| Formula | Space group | Case | Functional | Remark | Result |
|---|---|---|---|---|---|
| film of cubic ZrB12(111) on rhombohedral Al4C3(0001) | - | - | r2SCAN+rVV10 | this method failed a lab check: work of separation | ideal work of separation (W_sep) 1.22 J/m² |
| monoclinic TaVS | P2_1/c | - | DFT (r2SCAN) | - | unscreened Drude ħω_p 3.00 eV; unscreened plasma energy (minimum over polarisation directions) 2.89 eV; lowest plasmon frequency 22.65 eV; αs (opaque sample) 43 %; T_lum (film thickness 10 nm) 17 %; hyperbolic spectral bandwidth Δ(ħω) 0.00 eV |
| orthorhombic SrTaO2N | Pmc2_1 | - | DFT (r2SCAN) | - | electron effective mass along a 0.62 m0; me* along b 0.73 m0; electron mass parallel to the c-axis 0.87 m0 |
| NbMoSi2C4 | P3m1 | - | r2SCAN+SOC | - | electronic DOS in a window of about ±0.2 eV centered on the Fermi energy 0.442 states/eV per atom |
| LiSi2P3 | Imm2 | - | DFT (PBEsol) | - | mean atomic volume 18.8 Å^3/atom |
| Ba2ZnTcO6 | Fm-3m | - | DFT (r2SCAN) | - | main component Vzz of the EFG tensor at Ba 0.00 ×10²¹ V/m²; main component Vzz of the EFG tensor at Zn 0.00 ×10²¹ V/m²; main component Vzz of the EFG tensor at Tc 0.00 ×10²¹ V/m²; main component Vzz of the EFG tensor at O 4.71 ×10²¹ V/m²; electric field gradient asymmetry η at the oxygen nucleus 0.00; absolute value of the nuclear quadrupole coupling constant of oxygen 2.92 MHz |
| orthorhombic Sr2ZnO3 | Pnma | - | DFT (r2SCAN) | - | bulk modulus K 96 GPa |
| rhombohedral BaLa2Mg9 | R-3m | - | DFT (r2SCAN) | - | plasma energy ħω_p 3.08 eV; rms Fermi velocity ⟨v_F²⟩^(1/2) 3.66 ×10⁵ m/s; λ × ρ0 20.1 ×10⁻¹⁶ Ω m²; minimum plasma frequency 2.97 eV; ħω_p (max) 3.29 eV; ρλ along the most favorable axis 17.5 ×10⁻¹⁶ Ω m² |
| triclinic C8H16N2O12Se2V2 | P-1 | - | r2SCAN+rVV10 | - | magnetic moment 0.00 μB/atom |
| monoclinic AgCuBr2 | Cm | - | r2SCAN+rVV10 | - | area-normalized exfoliation energy 11.6 meV/Å^2; exfoliation energy 43 meV per atom; E_exf (lower-energy stacking) 16.8 meV/Å^2; vacuum potential jump across the isolated layer 0.03 eV; layer height h from lowest to highest nucleus 3.66 angstrom |
| monoclinic Ba2SnOF6 | Cc | - | DFT (r2SCAN) | without LO-TO splitting | ω_max(Γ) 799 cm⁻¹ |
| tetragonal Rb2KScF6 | - | negative charge carriers (e⁻) | HSE06 + spin-orbit coupling | - | (PF/τ)_max (300 K) 13 ×10¹⁰ W/(m K² s); (PF/τ)_max (600 K) 27 ×10¹⁰ W/(m K² s); (PF/τ)_max (900 K) 39 ×10¹⁰ W/(m K² s) |